Calculations on a neutral N vacancy in Nb3Zn3N (Fd-3m) (N-rich) with r2SCAN yield a formation energy E_f of 3.64 eV.
With PET-OMAD-S (machine-learned potential), we obtain for a neutral C interstitial defect in MoZn₃ (Pm3̄m, No. 221) (32-atom supercell, Zn-rich conditions) a formation energy E_f of 1.75 eV.
With r2SCAN, we obtain for a neutral Na vacancy in Na2Th(PO4)2 (C2/c) (site 8f at 0.11 0.19 0.46, Na-rich) a formation energy E_f of 5.00 eV.
Calculations on a neutral missing As atom (site 1 of 3) in Al₂As₃In₄P₃ (Pmm2, No. 25) (relative to the pure elements, supercell of 24 atoms) with PBEsol yield a formation energy E_f of 2.94 eV.
Calculations on a neutral P-on-Ga antisite (site 2 of 5) in Ga₅In₃P₈ (Cm, No. 8) (relative to the pure elements, supercell of 48 atoms) with r2SCAN+SOC (remark: doubtful: it includes the strain energy of another functional's geometry) yield a formation energy E_f of 3.02 eV.
With r2SCAN, we obtain for a neutral Zn vacancy (6-fold site) in MgZn3Sn2O8 (Imm2) (28-atom cell, from the pure elements) a formation energy E_f of 5.88 eV.
Calculations on a neutral In vacancy (12-fold site) in Y3NiIn5 (P31m) (27-atom cell, from the pure elements) with r2SCAN+rVV10 yield a formation energy E_f of 2.03 eV.
With HSE06, we obtain for a neutral missing Mo atom (next to 6 Nb and 2 Ta) in Mo₄Nb₃Ta (Pmmm, No. 47) (relative to the pure elements, supercell of 32 atoms) (remark: doubtful: it includes the strain energy of another functional's geometry) a formation energy E_f of 3.56 eV.
With r2SCAN, we obtain for a neutral missing Y atom in O₁₂Ru₂Y₅ (C2/m, No. 12) (4i, frac. coords. 0.31 0 0.67, μ_Y at the Y-rich limit) a formation energy E_f of 12.71 eV.
With r2SCAN, we obtain for a neutral missing Au atom in AuBaSn₃ (I4mm, No. 107) (gold-rich environment) a formation energy E_f of 1.16 eV.
With MACE-MPA-0 (machine-learned potential), we obtain for a neutral Sc interstitial in Sc7NiCl12 (R-3) (40-atom cell, from the pure elements) a formation energy E_f of 0.91 eV.
With r2SCAN+SOC, we obtain for a neutral missing Cu atom in CuPd₆Pt (P4/mmm, No. 123) (relative to the pure elements, supercell of 32 atoms) a formation energy E_f of 1.48 eV.
Calculations on a neutral missing Be atom in BeHgTe₂ (I4̄2d, No. 122) (beryllium-rich environment) with r2SCAN+rVV10 yield a formation energy E_f of 1.94 eV.
With MS-PBEl, we obtain for a neutral missing Zr atom in GaIrZr₄ (I422, No. 97) (relative to the pure elements, supercell of 24 atoms) (remark: doubtful: it includes the strain energy of another functional's geometry) a formation energy E_f of 3.23 eV.
Calculations on a neutral O vacancy in Ba2HfZrO6 (Fm-3m) (O-rich) with r2SCAN yield a formation energy E_f of 7.06 eV.
Calculations on a neutral missing O atom (next to 2 Ru and 1 W) in O₅RuW (Amm2, No. 38) (relative to the pure elements, supercell of 28 atoms) with PBEsol yield a formation energy E_f of 3.22 eV.